According to MACE-MPA-0 (machine-learned potential), Ti$_{3}$Nb$_{3}$Al$_{2}$C$_{4}$ (space group P-3m1) has a cell volume (12 atoms) of 157.3 Å³. According to hybrid DFT (HSE06), TiTaWCu (space group F-43m) has a unit-cell volume (Z = 4) of 249.9 Å³.